Within r2SCAN with HSE06 band edges, a N substitutional on Te (N_Te) in CuGaTeS (space group Cc, No. 9) is found to have an E(0/−) - E_VBM of 0.04 eV and an E_CBM - E(0/−) of 1.59 eV.
Ag on Ta's site in Ag2Ta4O11 (space group R-3c) (site 6b at 0 0 0) was studied in r2SCAN with HSE06 band edges, where its E(3−/4−) - E_VBM equals 2.13 eV and its E_CBM - E(3−/4−) equals 2.00 eV.
The Bi self-interstitial (Bi_i) in BiScTe3 (space group R3m, No. 160) was studied in r2SCAN+rVV10 with HSE06 band edges (remark: further charges may be stable), where its E(3+/2+) - E_VBM equals 0.29 eV and its E_CBM - E(3+/2+) equals 1.00 eV.
Within r2SCAN with HSE06 band edges, a Cl substitutional on O (Cl_O) in brannerite-type cadmium metavanadate (space group C2/m, No. 12) (site 4i at 0.33 0 0.87) (remark: further charges may be stable) is found to have an E(+/0) - E_VBM of 2.36 eV and an E_CBM - E(+/0) of 1.33 eV.